monoclinic La2CoMnO6 [P21/c], T = 300 K | r2SCAN+U | ω at 50% κph accumulation 52 cm-1 | ω at 90% κph accumulation 223 cm-1
rhombohedral Ca2ZnMoO6 [R3], T = 300 K | DFT-r2SCAN | ω at 50% κph accumulation 69 cm-1 | ω at 90% κph accumulation 185 cm-1
cubic BaY2O4 [Fd-3m], T = 300 K | DFT-r2SCAN | ω at 50% κph accumulation 56 cm-1 | ω at 90% κph accumulation 152 cm-1
monoclinic Zn3TeSe2 [Cc], T = 300 K | r2SCAN+rVV10 | ω at 50% κph accumulation 39 cm-1 | ω at 90% κph accumulation 91 cm-1
monoclinic NiAu2GaO6 [C2/c], T = 600 K | r2SCAN+U | ω at 50% κph accumulation 63 cm-1 | ω at 90% κph accumulation 137 cm-1
triclinic Ca4TaN4 [P-1], T = 300 K | DFT-r2SCAN | ω at 50% κph accumulation 56 cm-1 | ω at 90% κph accumulation 162 cm-1
Ba3SrBiO6 [R-3], at 300 K | DFT-r2SCAN | ω at 50% κph accumulation 37 cm-1 | ω at 90% κph accumulation 201 cm-1
rhombohedral Ba7Sn(BO3)6 [R-3], T = 600 K | DFT-r2SCAN | ω at 50% κph accumulation 37 cm-1 | ω at 90% κph accumulation 126 cm-1